First-principles data

- WOs3 in P6_3/mmc, #194: r²SCAN electric field gradient Vzz at W -11.1 ×10²¹ V/m², W-site field-gradient asymmetry parameter 0.00
- ZrRuPtIn in I-4m2, #119: r²SCAN electric field gradient Vzz at Zr -0.91 ×10²¹ V/m², Zr-site field-gradient asymmetry parameter 0.00, size of the Zr NMR quadrupolar coupling CQ 3.85 MHz, highest-frequency Zr NQR line 1.16 MHz, Ru-site field-gradient asymmetry parameter 0.00
- RbTaTeO6 in P-31c, #163: r²SCAN electric field gradient Vzz at Rb -4.35 ×10²¹ V/m², Rb-site field-gradient asymmetry parameter 0.00, size of the Rb NMR quadrupolar coupling CQ 14.0 MHz, highest-frequency Rb NQR line 7.02 MHz, electric field gradient Vzz at Ta 11.9 ×10²¹ V/m², Ta-site field-gradient asymmetry parameter 0.00
- Rb5TaTl2As4 in Pnma: r²SCAN+rVV10 electric field gradient Vzz at Ta -3.69 ×10²¹ V/m², Ta-site field-gradient asymmetry parameter 0.62, size of the Ta NMR quadrupolar coupling CQ 283 MHz, highest-frequency Ta NQR line 58.2 MHz
- C14H13CuN2O6P in P-1, #2: r²SCAN+rVV10 electric field gradient Vzz at Cu -13.5 ×10²¹ V/m², Cu-site field-gradient asymmetry parameter 0.44, size of the Cu NMR quadrupolar coupling CQ 71.8 MHz, highest-frequency Cu NQR line 37.0 MHz, electric field gradient Vzz at P 1.78 ×10²¹ V/m², P-site field-gradient asymmetry parameter 0.65
- Ni12SiB5 in Immm, #71: r²SCAN electric field gradient Vzz at Si -1.78 ×10²¹ V/m², Si-site field-gradient asymmetry parameter 0.72
- TaRhCu2 in I-4m2, #119: r²SCAN electric field gradient Vzz at Ta 1.65 ×10²¹ V/m², Ta-site field-gradient asymmetry parameter 0.00, size of the Ta NMR quadrupolar coupling CQ 126 MHz, highest-frequency Ta NQR line 27.0 MHz, electric field gradient Vzz at Rh -4.55 ×10²¹ V/m², Rh-site field-gradient asymmetry parameter 0.00
- Ti3NiSi3 in C2/m, #12: r²SCAN electric field gradient Vzz at Ni 2.50 ×10²¹ V/m², Ni-site field-gradient asymmetry parameter 0.09, size of the Ni NMR quadrupolar coupling CQ 9.79 MHz, highest-frequency Ni NQR line 4.90 MHz
- La2Te4SO14 in P-1, #2: r²SCAN electric field gradient Vzz at S -1.48 ×10²¹ V/m², S-site field-gradient asymmetry parameter 0.75, size of the S NMR quadrupolar coupling CQ 2.48 MHz, highest-frequency S NQR line 1.35 MHz
- C17H17NO4Zn in C2, #5: r²SCAN+rVV10 electric field gradient Vzz at N -8.36 ×10²¹ V/m², N-site field-gradient asymmetry parameter 0.22, size of the N NMR quadrupolar coupling CQ 4.13 MHz, highest-frequency N NQR line 3.32 MHz, electric field gradient Vzz at Zn 4.22 ×10²¹ V/m², Zn-site field-gradient asymmetry parameter 0.49
- MgGe2 in R-3m, #166: r²SCAN electric field gradient Vzz at Mg -0.59 ×10²¹ V/m², Mg-site field-gradient asymmetry parameter 0.00, size of the Mg NMR quadrupolar coupling CQ 2.82 MHz, highest-frequency Mg NQR line 0.846 MHz, electric field gradient Vzz at Ge -3.51 ×10²¹ V/m², Ge-site field-gradient asymmetry parameter 0.00
- YZrP2 in R-3m, #166: r²SCAN electric field gradient Vzz at P -0.26 ×10²¹ V/m², P-site field-gradient asymmetry parameter 0.00
- BiFeO4 in Cmmm, #65: r²SCAN+U electric field gradient Vzz at Bi 22.8 ×10²¹ V/m², Bi-site field-gradient asymmetry parameter 0.81, size of the Bi NMR quadrupolar coupling CQ 232 MHz, highest-frequency Bi NQR line 36.6 MHz, electric field gradient Vzz at Fe 3.26 ×10²¹ V/m², Fe-site field-gradient asymmetry parameter 0.84
- Co3SnB in Pm-3m, #221: r²SCAN electric field gradient Vzz at Co -2.89 ×10²¹ V/m², Co-site field-gradient asymmetry parameter 0.00, size of the Co NMR quadrupolar coupling CQ 29.4 MHz, highest-frequency Co NQR line 6.30 MHz, electric field gradient Vzz at Sn 0.00 ×10²¹ V/m², electric field gradient Vzz at B 0.00 ×10²¹ V/m²
- SrScPuO6 in P-31c: r²SCAN+U electric field gradient Vzz at Sr -1.62 ×10²¹ V/m², Sr-site field-gradient asymmetry parameter 0.00, size of the Sr NMR quadrupolar coupling CQ 11.9 MHz, highest-frequency Sr NQR line 1.99 MHz, electric field gradient Vzz at Sc 1.91 ×10²¹ V/m², Sc-site field-gradient asymmetry parameter 0.00
- Ti2Au6In in C2/m, #12: r²SCAN electric field gradient Vzz at Ti -1.91 ×10²¹ V/m², Ti-site field-gradient asymmetry parameter 0.59, size of the Ti NMR quadrupolar coupling CQ 11.4 MHz, highest-frequency Ti NQR line 2.36 MHz, electric field gradient Vzz at In -1.97 ×10²¹ V/m²
- Ti3Ni2Cu3 in P-62m, #189: r²SCAN electric field gradient Vzz at Ti 2.83 ×10²¹ V/m², Ti-site field-gradient asymmetry parameter 0.97, size of the Ti NMR quadrupolar coupling CQ 16.9 MHz, highest-frequency Ti NQR line 3.26 MHz, electric field gradient Vzz at Ni 5.02 ×10²¹ V/m², Ni-site field-gradient asymmetry parameter 0.00
- CaYTe2 in R-3m, #166: r²SCAN+rVV10 electric field gradient Vzz at Ca -0.01 ×10²¹ V/m², electric field gradient Vzz at Y -0.56 ×10²¹ V/m², Y-site field-gradient asymmetry parameter 0.00, electric field gradient Vzz at Te 0.41 ×10²¹ V/m², Te-site field-gradient asymmetry parameter 0.00
- γ-chlorpropamide (C10H13ClN2O3S): r²SCAN+rVV10 electric field gradient Vzz at S 5.78 ×10²¹ V/m², S-site field-gradient asymmetry parameter 0.10, size of the S NMR quadrupolar coupling CQ 9.69 MHz, highest-frequency S NQR line 4.86 MHz, electric field gradient Vzz at Cl 34.8 ×10²¹ V/m², Cl-site field-gradient asymmetry parameter 0.12
- Sr2Pd3InSn4 in P-4m2: r²SCAN electric field gradient Vzz at Sr 2.88 ×10²¹ V/m², Sr-site field-gradient asymmetry parameter 0.46, size of the Sr NMR quadrupolar coupling CQ 21.3 MHz, highest-frequency Sr NQR line 3.48 MHz, electric field gradient Vzz at In -5.63 ×10²¹ V/m², In-site field-gradient asymmetry parameter 0.00
- LaCuSe2 in P2_1/c, #14: r²SCAN electric field gradient Vzz at La -7.76 ×10²¹ V/m², La-site field-gradient asymmetry parameter 0.17, size of the La NMR quadrupolar coupling CQ 38.7 MHz, highest-frequency La NQR line 8.26 MHz, electric field gradient Vzz at Cu 1.63 ×10²¹ V/m², Cu-site field-gradient asymmetry parameter 0.33
- NaSCN in Pnma: r²SCAN electric field gradient Vzz at Na 0.42 ×10²¹ V/m², Na-site field-gradient asymmetry parameter 0.76, size of the Na NMR quadrupolar coupling CQ 1.05 MHz, highest-frequency Na NQR line 0.574 MHz, electric field gradient Vzz at C -3.65 ×10²¹ V/m², C-site field-gradient asymmetry parameter 0.05
- Sc2Rh2In in Immm, #71: r²SCAN electric field gradient Vzz at Sc -2.19 ×10²¹ V/m², Sc-site field-gradient asymmetry parameter 0.01, size of the Sc NMR quadrupolar coupling CQ 11.6 MHz, highest-frequency Sc NQR line 2.49 MHz, electric field gradient Vzz at Rh 13.1 ×10²¹ V/m², Rh-site field-gradient asymmetry parameter 0.67
- CsRbS2 in Pnma: r²SCAN+rVV10 electric field gradient Vzz at Cs 1.57 ×10²¹ V/m², Cs-site field-gradient asymmetry parameter 0.25, size of the Cs NMR quadrupolar coupling CQ 0.130 MHz, highest-frequency Cs NQR line 0.028 MHz, electric field gradient Vzz at Rb -1.00 ×10²¹ V/m², Rb-site field-gradient asymmetry parameter 0.30